According to r2SCAN, Ba1 O6 Sr1 Zr2 (P6̄m2, hexagonal) has a unit-cell volume of 454.5 Å³ and a number of atoms in the cell of 30.
According to PBEsol, Cr5B4 (P42/mmc) has a unit-cell volume of 153.0 Å³, a number of formula units Z of 2 and a volume per atom of 8.500 Å³.
According to r2SCAN, Fe3 Ni1 Sb4 (P2/m, monoclinic) has a unit-cell volume (Z = 1) of 146.0 Å³ and a volume per atom of 18.25 Å³.
At the r2SCAN level, In2 Mg7 (P3̄1m, trigonal) shows a unit-cell volume (9 atoms) of 204.6 Å³.
According to r2SCAN+U, inverse spinel NiGa₂O₄ (Imma, orthorhombic) has a unit-cell volume of 282.5 Å³ and a number of formula units Z of 4.
At the HSE06 level, Li3NbO4 (I-42m) shows a unit-cell volume (16 atoms) of 181.9 Å³.
According to BEEF-vdW, Fe1 Mo2 Pt9 (P4/mmm, tetragonal) has a unit-cell volume (Z = 1) of 187.5 Å³.
At the r2SCAN+U+rVV10 level, Cl6 K1 Mn1 Np1 (P3̄1c, trigonal) shows a unit-cell volume (Z = 2) of 532.8 Å³.
According to PET-OMat-S (machine-learned potential), Ca2 Mo1 O8 W1 (P2/c, monoclinic) has a unit-cell volume of 324.3 Å³ and a number of formula units Z of 2.
At the r2SCAN level, Ag1 La2 Pt4 Zn3 (P4̄m2, tetragonal) shows a unit-cell volume (10 atoms) of 195.2 Å³.
According to r2SCAN, BaSr2MgTe4 (Cmmm) has a unit-cell volume (Z = 2) of 578.3 Å³.
At the r2SCAN+U+rVV10 level, Br6 Cs2 Rb1 Ti1 (Pmmn, orthorhombic) shows a unit-cell volume (20 atoms) of 771.6 Å³.
According to PBEsol, Al1 C2 Nb4 Ti1 (P6̄m2, hexagonal) has a unit-cell volume (8 atoms) of 116.2 Å³.
At the r2SCAN level, Mg3 Nb2 O8 (C2/m, monoclinic) shows a unit-cell volume (26 atoms) of 340.6 Å³ and a volume per atom of 13.10 Å³.
According to rev-vdW-DF2, Pt3 Se5 Te1 (R3, rhombohedral) has a unit-cell volume (hexagonal axes) of 600.3 Å³, a number of atoms in the cell of 27 and a volume per atom of 22.23 Å³.
At the PBE level, Ga2 Ge1 Si3 (F222, orthorhombic) shows a unit-cell volume of 414.8 Å³ and a number of atoms in the cell of 24.